First-principles data

| Crystal | Space group | System | Method | (0/1-) charge transition level above the VBM [eV] | (0/1-) charge transition level below the CBM [eV] |
|---|---|---|---|---|---|
| Si2Se | Cmcm | N on Se's site | HSE06 | 0.05 | 0.45 |